Calculated properties

formula; symmetry; system; functional; result
Cd4Te3Se; R3m, no. 160; holes; HSE06 + spin-orbit coupling; "thermopower at room temperature for a doping level of 1e+18 cm⁻³ 385 uV/K; thermopower at room temperature for a doping level of 1e+19 cm⁻³ 197 uV/K; thermopower at room temperature for a doping level of 1e+20 cm⁻³ 60 uV/K; thermopower at room temperature for a doping level of 1e+21 cm⁻³ 31 uV/K"
ZrBr; R-3m; -; r2SCAN+rVV10; nearest-neighbour bond length d(Zr–Br) 2.77 Å
SrAg2ZrCl8; P-1, no. 2; -; r2SCAN+rVV10 shifted to the HSE06 gap; "zero-frequency electronic refractive index 1.88; high-frequency dielectric constant 3.54; 589 nm refractive index 1.93; optical birefringence (λ → ∞) 0.077; birefringence at a wavelength of 589 nm 0.097; Abbe value 21"
IrPdZn4; C2/m, no. 12; -; DFT (r2SCAN); "L* 79; CIELAB red-green coordinate a* 2; b* value 8; CIELAB chroma C* 8"